Simulation summary

At the r²SCAN level, monoclinic Ba$_{8}$Pd$_{2}$Ag in No. 12 shows a net magnetic moment of 0.06 μB per atom.
At the r²SCAN level, tetragonal LaPaB$_{8}$ in No. 136 shows a shear modulus of 179 GPa and a Young's modulus of 412 GPa.